Computed values

Crystal  Space group  Theory  Remark  Result
Ba₂SH₂  I4/mmm  r²SCAN  -  unit cell volume 228.5 Å³; number of atoms in the cell 10; volume per atom 22.85 Å³
Li₃LaAs₂  P3̄m1  r²SCAN+rVV10  -  volume of the conventional unit cell (Z = 1) 114.4 Å³; volume per atom 19.07 Å³
Co₃Pt₂Mn  P4/mmm  GGA-PBEsol  -  unit cell volume 72.80 Å³; number of atoms in the cell 6
Ac₂SiBr₂  P3̄m1  r²SCAN+D3(BJ)  -  unit cell volume (Z = 1) 181.9 Å³; volume per atom 36.38 Å³
CuIn2S4  Fd-3m  GGA-PBEsol  -  unit cell volume 1140 Å³; number of atoms in the cell 56; volume per atom 20.35 Å³
Ga3PAsSb  P3m1  PET-OMAD-S (machine-learned potential)  -  volume of the unit cell (Z = 1) 141.6 Å³
MgPdPt3  P21/m  r²SCAN  -  unit cell volume 152.8 Å³; number of atoms in the cell 10; volume per atom 15.28 Å³
B2 NiAl  Pm-3m  GGA-PBE  -  unit cell volume 24.12 Å³; number of atoms in the cell 2
CoNi₃Si₈  P4/mmm  PET-OMAD-S (machine-learned potential)  -  cell volume 154.1 Å³; number of formula units Z 1
Mo7CrN8  P3m1  SevenNet-l3i5 (machine-learned potential)  -  unit cell volume (16 atoms) 160.4 Å³
MnAl₃  P4₂/mnm  r²SCAN  -  unit cell volume (16 atoms) 260.0 Å³
MnRuBi₄  P2/m  GGA-PBEsol  not the ground state  unit cell volume 143.0 Å³; number of atoms in the cell 6
O'3-NaNiO₂  -  MACE-MPA-0 (machine-learned potential)  not the ground state  unit-cell volume (Z = 2) 82.23 Å³
LiScSi₂O₆ pyroxene  C2/c  r²SCAN  -  volume of the conventional unit cell 441.6 Å³; number of formula units Z 4
HfTaC  P3m1  WC  -  unit cell volume 44.18 Å³; number of formula units Z 1; volume per atom 14.73 Å³
Cu₃PO₄  P4̄3m  vdW-DF2  -  volume of the conventional unit cell (Z = 1) 100.7 Å³
Hf2Ti3Co8In3  Pm-3m  r²SCAN  -  unit cell volume (16 atoms) 231.0 Å³
SrCuP  P63/mmc  optB88-vdW  -  volume of the conventional unit cell (Z = 2) 126.2 Å³
1T-PdS₂  P3̄m1  SCAN+rVV10  -  volume of the conventional unit cell (Z = 1) 53.14 Å³
TlMn₂S₄  P2/m  HSEsol  -  unit cell volume 158.4 Å³; number of atoms in the cell 7
Eu₂Rh₁₁H₆  P4/mmm  r²SCAN  -  unit cell volume 236.5 Å³; number of atoms in the cell 19
MgNi₂Al  P4/mmm  r²SCAN  -  cell volume V 50.92 Å³; number of formula units Z 1
Sc₆Te₅S  C2/m  r²SCAN  -  unit-cell volume 583.9 Å³; number of atoms in the cell 24; volume per atom 24.33 Å³
Cs₂InSbI₆  Fm3̄m  r²SCAN+rVV10  -  unit cell volume (Z = 4) 1852 Å³; volume per atom 46.29 Å³